DFT results

| formula | space group | case | theory | result |
|---|---|---|---|---|
| A7 phosphorus | - | -3% (0001) biaxial strain | r²SCAN+rVV10 | density of states within about 0.2 eV of the Fermi level 0.176 states/eV per atom; mean Fermi velocity 7.592 10⁵ m/s; energy relative to the unstrained cell 20.69 meV/atom; mean in-plane stress, positive in tension -7.141 GPa |
| Hf3TaN | Pm-3m | - | WC | density of states within about 0.2 eV of the Fermi level 0.555 states/eV per atom |
| Cu2SnTe3 | Imm2 | - | HLE17 | density of states within about 0.2 eV of the Fermi level 0.091 states/eV per atom |
| AlLa2Y | P4mm | - | HISS+SOC | density of states within about 0.2 eV of the Fermi level 0.795 states/eV per atom; mean Fermi velocity 3.364 10⁵ m/s |
| Y2RuMg | P4/mmm | - | revTPSS | density of states within about 0.2 eV of the Fermi level 0.682 states/eV per atom; mean Fermi velocity 3.400 10⁵ m/s |
| MnFe3Co | - | (010)-oriented film, thickness ≈ 8 Å, indices referred to the ordered cell, Pt substituted for the outermost Mn | HISS | density of states within about 0.2 eV of the Fermi level 0.284 states/eV per atom; spin polarisation near the Fermi level -25.36 %; largest spin moment on one atom 3.764 μB |
| HfTiMo2 | Fm-3m | - | SCAN | density of states within about 0.2 eV of the Fermi level 1.474 states/eV per atom; mean Fermi velocity 4.541 10⁵ m/s |
| NiCu6 | R-3m | - | DFT (PBEsol) | density of states within about 0.2 eV of the Fermi level 0.375 states/eV per atom |
| La2InCuSi2 | P-6m2 | constrained to the La2AgCuSi2 lattice | DFT-LDA | density of states within about 0.2 eV of the Fermi level 0.739 states/eV per atom |
| Au5NiSb | P4/mmm | - | hybrid DFT (HSE06) | density of states within about 0.2 eV of the Fermi level 0.430 states/eV per atom; shear modulus (Hill average) 25.86 GPa; Young's modulus (Hill average) 72.22 GPa; elastic constant C11 139.5 GPa; elastic constant C12 101.7 GPa; elastic constant C13 104.9 GPa |
| BaEu4Ca | P4/mmm | - | DFT (PBEsol) | density of states within about 0.2 eV of the Fermi level 1.718 states/eV per atom; spin polarisation near the Fermi level 43.70 %; largest spin moment on one atom 7.331 μB |
| AuCu2SiS4(100) | I-42m | 10.7 Å slab | r²SCAN+SOC | density of states within about 0.2 eV of the Fermi level 0.603 states/eV per atom |